1. Ni3Ga2As (120) surface (Pnma), spin polarisation off: DFT (PBEsol) work function 4.7 eV
2. Zn6Se5S (P31m): DD-r²SCANH computed energy band gap 3.0 eV
3. La2Zn3InGa4 (P-4m2): r2SCAN meta-GGA unscreened intraband plasma energy 4.05 eV, lowest principal unscreened plasma frequency 2.78 eV, lowest plasmon energy 13.13 eV, α_s (opaque sample) 40 %, daylight transmission at 10 nm thickness 17 %, width of the hyperbolic frequency range 0.00 eV
4. vertical HfS2/SiH heterostructure of monolayers: r²SCAN+rVV10 binding energy per unit area 8.70 meV/Å^2, interlayer separation 2.648 Å, interfacial dipole shift 0.023 eV
5. ordered Hg0.5Cd0.5Se (Pmn21), electrons as charge carriers: r²SCAN+SOC (remark: The undoped crystal's own electrons and holes change the coefficient by 10 μV/K or more up to 10¹⁸ per cm³ at 600 K and up to 10¹⁹ at 900 K, and the second set's often at heavier doping and lower temperature too. Those values hang on the gap, and on giving electrons and holes the same relaxation time. r2SCAN usually makes a gap too narrow. HSE06 gives these bands a gap of 0.56 eV) maximum PF/τ at 300 K 0.55 ×10¹⁰ W/(m K² s), maximum PF/τ at 600 K 1.9 ×10¹⁰ W/(m K² s), maximum PF/τ at 900 K 3.9 ×10¹⁰ W/(m K² s)
6. CaPb5Te6 (C2/m): r²SCAN+rVV10 computed min. direct gap (incl. SOC) 0.48 eV
7. Zn3GaAlSe6 (R3): r2SCAN meta-GGA average volume per atom 24 Å^3/atom
8. ordered BaTe0.75Se0.25 (Pmmm): r²SCAN+rVV10 EFG V_zz (Se) 1.56 ×10²¹ V/m², electric field gradient asymmetry η at the selenium nucleus 0.83
9. CuNi2Co3S8 (R3m): r2SCAN meta-GGA plasma energy 2.25 eV, RMS Fermi velocity 2.33 ×10⁵ m/s, ρ·λ 24.5 ×10⁻¹⁶ Ω m², lowest Drude plasma frequency 1.99 eV, maximum plasma energy ħω_p 2.36 eV, resistivity × MFP along the best axis 21.6 ×10⁻¹⁶ Ω m²
10. CsNa8B21O36 (I-4), Cs-site vacancy, at the defect's most favorable μ limit: r²SCAN with HSE06 band edges (remark: further charges may be stable) defect formation energy at the valence band maximum (q = 0) 1.72 eV, defect formation energy at the valence band maximum (q = -1) 3.84 eV
11. Ra2ScPaO6 (Fm-3m): r2SCAN meta-GGA highest nuclear quadrupole resonance frequency of oxygen 0.155 MHz
12. Cs2CdFe(CN)6 (Fm-3m): r2SCAN meta-GGA (remark: has imaginary modes) most negative phonon frequency -57 cm^-1, phonon cut-off frequency ν_max 2195 cm^-1